r²SCAN shifted to the HSE06 gap gives SrO2 (strontium dioxide) (I4/mmm, no. 139) a long-wavelength refractive index of 1.75, an electronic dielectric constant of 3.05, an optical constant n at 589 nm of 1.77, a static electronic birefringence of 0.162, an optical birefringence at 589 nm of 0.169 and a V-number of 56.
r²SCAN shifted to the HSE06 gap predicts that Rb2YNpO6 (Fm-3m, no. 225) has a long-wavelength refractive index of 2.04, an electronic dielectric constant of 4.16, an optical constant n at 589 nm of 2.12, a V-number of 17, a direct absorption edge (α = 1 μm⁻¹) of 3.87 eV and a theoretical onset energy in excess of the band gap Eg of 0.82 eV.
r²SCAN shifted to the HSE06 gap predicts that Cs2PoOF4 (Cmcm) has a long-wavelength refractive index of 1.61, an electronic dielectric constant of 2.60, an optical constant n at 589 nm of 1.63, a static electronic birefringence of 0.040, an optical birefringence at 589 nm of 0.045 and a V-number of 47.
r²SCAN shifted to the HSE06 gap predicts that CaSeO4 (Cmcm) has a long-wavelength refractive index of 1.71, an electronic dielectric constant of 2.91, an optical constant n at 589 nm of 1.73, a static electronic birefringence of 0.061, an optical birefringence at 589 nm of 0.064 and a V-number of 57.
r²SCAN+U shifted to the HSE06 gap gives MgV2O2F6 (P1) a long-wavelength refractive index of 1.70, an electronic dielectric constant of 2.90, an optical constant n at 589 nm of 1.76, a static electronic birefringence of 0.318, an optical birefringence at 589 nm of 0.390 and a V-number of 14.
r²SCAN shifted to the HSE06 gap + spin-orbit coupling gives CsBiSnI6 (P312, no. 149) a long-wavelength refractive index of 2.31, an electronic dielectric constant of 5.32, an optical constant n at 589 nm of 2.67, a static electronic birefringence of 0.039, an optical birefringence at 589 nm of 0.168 and a direct absorption edge (α = 1 μm⁻¹) of 1.95 eV.
r²SCAN shifted to the HSE06 gap gives Ag2TeO3 (silver(I) tellurite) (P21/c, no. 14) a long-wavelength refractive index of 2.22, an electronic dielectric constant of 4.93, an optical constant n at 589 nm of 2.31, a static electronic birefringence of 0.060, an optical birefringence at 589 nm of 0.067 and a V-number of 17.
r²SCAN shifted to the HSE06 gap gives BaAu2F8 (I-4, no. 82) a long-wavelength refractive index of 1.65, an electronic dielectric constant of 2.71, an optical constant n at 589 nm of 1.67, a static electronic birefringence of 0.124, an optical birefringence at 589 nm of 0.134 and a V-number of 43.
r²SCAN shifted to the HSE06 gap + spin-orbit coupling predicts that RbYbBr3 (Pnma, no. 62) has a long-wavelength refractive index of 1.75, an electronic dielectric constant of 3.05, an optical constant n at 589 nm of 1.80, a static electronic birefringence of 0.009, an optical birefringence at 589 nm of 0.012 and a direct absorption edge (α = 1 μm⁻¹) of 3.14 eV.
r²SCAN+U shifted to the HSE06 gap predicts that BaNi2F8 (C2, no. 5) has a long-wavelength refractive index of 1.70, an electronic dielectric constant of 2.90, an optical constant n at 589 nm of 1.78, a static electronic birefringence of 0.128, an optical birefringence at 589 nm of 0.124 and a V-number of 8.7.
r²SCAN shifted to the HSE06 gap gives jamesonite (Pb4FeSb6S14) a long-wavelength refractive index of 3.00, an electronic dielectric constant of 9.02, an optical constant n at 589 nm of 3.36, a static electronic birefringence of 0.253, an optical birefringence at 589 nm of 0.418 and a direct absorption edge (α = 1 μm⁻¹) of 2.44 eV.
r²SCAN+rVV10 shifted to the HSE06 gap gives ReBrCl6 (C2/c, no. 15) a long-wavelength refractive index of 2.39, an electronic dielectric constant of 5.71, an optical constant n at 589 nm of 2.91, a static electronic birefringence of 0.663, an optical birefringence at 589 nm of 1.620 and a direct absorption edge (α = 1 μm⁻¹) of 1.24 eV.
r²SCAN+rVV10 shifted to the HSE06 gap gives K3Y3PuS8 (R-3m) a long-wavelength refractive index of 2.15, an electronic dielectric constant of 4.60, an optical constant n at 589 nm of 2.31, a static electronic birefringence of 0.192, an optical birefringence at 589 nm of 0.323 and a direct absorption edge (α = 1 μm⁻¹) of 2.23 eV.
r²SCAN+U+rVV10 shifted to the HSE06 gap gives K4MnBr6 (R-3c, no. 167) a long-wavelength refractive index of 1.71, an electronic dielectric constant of 2.94, an optical constant n at 589 nm of 1.74, a static electronic birefringence of 0.003, an optical birefringence at 589 nm of 0.003 and a V-number of 35.
r²SCAN shifted to the HSE06 gap gives Rb2K2Sb2O5 (Cm, no. 8) a long-wavelength refractive index of 1.77, an electronic dielectric constant of 3.12, an optical constant n at 589 nm of 1.82, a static electronic birefringence of 0.073, an optical birefringence at 589 nm of 0.086 and a V-number of 20.
r²SCAN+rVV10 shifted to the HSE06 gap gives Rb2LiGaCl6 (P-3m1) a long-wavelength refractive index of 1.72, an electronic dielectric constant of 2.95, an optical constant n at 589 nm of 1.74, a static electronic birefringence of 0.000, an optical birefringence at 589 nm of 0.001 and a V-number of 44.
r²SCAN+rVV10 shifted to the HSE06 gap predicts that AuI7 (P-1, no. 2) has a long-wavelength refractive index of 3.18, an electronic dielectric constant of 10.1, an optical constant n at 589 nm of 2.87, a static electronic birefringence of 1.204, an optical birefringence at 589 nm of 2.216 and a direct absorption edge (α = 1 μm⁻¹) of 1.09 eV.
r²SCAN+rVV10 shifted to the HSE06 gap predicts that K3Ce2HoS6 (C2/m, no. 12) has a long-wavelength refractive index of 2.01, an electronic dielectric constant of 4.03, an optical constant n at 589 nm of 2.06, a static electronic birefringence of 0.098, an optical birefringence at 589 nm of 0.114 and a V-number of 24.
r²SCAN+rVV10 shifted to the HSE06 gap predicts that SbNS2Cl6 (Immm, no. 71) has a long-wavelength refractive index of 2.11, an electronic dielectric constant of 4.44, an optical constant n at 589 nm of 2.28, a static electronic birefringence of 0.701, an optical birefringence at 589 nm of 0.979 and a direct absorption edge (α = 1 μm⁻¹) of 3.08 eV.
r²SCAN shifted to the HSE06 gap predicts that La2Mg3SiP6 (Pnma, no. 62) has a long-wavelength refractive index of 3.40, an electronic dielectric constant of 11.6, an optical constant n at 589 nm of 3.65, a static electronic birefringence of 0.083, an optical birefringence at 589 nm of 0.332 and a direct absorption edge (α = 1 μm⁻¹) of 0.68 eV.
r²SCAN+rVV10 shifted to the HSE06 gap predicts that Cs2TiI4Cl2 (C2/m) has a long-wavelength refractive index of 2.19, an electronic dielectric constant of 4.78, an optical constant n at 589 nm of 3.28, a static electronic birefringence of 0.226, an optical birefringence at 589 nm of 2.167 and a direct absorption edge (α = 1 μm⁻¹) of 2.06 eV.
r²SCAN+U shifted to the HSE06 gap predicts that Ca4Fe9O17 (P1) has a long-wavelength refractive index of 2.19, an electronic dielectric constant of 4.80, an optical constant n at 589 nm of 2.30, a static electronic birefringence of 0.172, an optical birefringence at 589 nm of 0.277 and a direct absorption edge (α = 1 μm⁻¹) of 1.74 eV.
r²SCAN shifted to the HSE06 gap gives Ca2MnH6 (Fm-3m, no. 225) a long-wavelength refractive index of 2.01, an electronic dielectric constant of 4.02, an optical constant n at 589 nm of 2.06, a direct absorption edge (α = 1 μm⁻¹) of 3.33 eV, a theoretical onset energy in excess of the band gap Eg of 1.19 eV and a direct absorption edge (α = 10 μm⁻¹) of 4.38 eV.
r²SCAN shifted to the HSE06 gap predicts that K3Pb2PaO6 (P-3m1, no. 164) has a long-wavelength refractive index of 2.01, an electronic dielectric constant of 4.04, an optical constant n at 589 nm of 2.09, a static electronic birefringence of 0.038, an optical birefringence at 589 nm of 0.058 and a V-number of 17.